Computed values

crystal; space group; functional; colour CIELAB (L*); colour CIELAB (a*); colour CIELAB (b*); colour CIELAB (C*)
PtCu3; I4/mmm, no. 139; r2SCAN meta-GGA; 83; 0.00; 5; 5
SrYZn10; Pmmm; r2SCAN meta-GGA; 81; 3; -3; 4